Computed values

[r2SCAN+rVV10] ScGe₂ (010)/LaMg₃ (100) interface: work of separation W_sep = 2.62 J/m2, closest atomic contact across the interface = 2.93 angstrom, ΔΦ (film relative to the substrate) = 1.96 eV
[r2SCAN + SOC] rhombohedral Ca₂SbAt (space group R-3m): spin-orbit-induced spin splitting in the valence band = 0.00 meV, valence-band linear Rashba/Dresselhaus spin-splitting coefficient = 0.00 eV Å, spin splitting Δ_CB = 0.00 meV, conduction-band spin-splitting coefficient α = 0.00 eV Å
[HSEsol] zinc-blende MnS: highest vibrational frequency at Γ including longitudinal-transverse optical splitting = 352 cm⁻¹, LO phonon frequency at Γ = 352 cm⁻¹
[r2SCAN with HSE06 band edges] Ba3Sn2 (space group P43212), Ba vacancy, site 4a at 0.18 0.18 0: unpaired-spin count for q = 0 = 0.00, unpaired-spin count for q = -1 = 1, unpaired-spin count for q = -2 = 0.00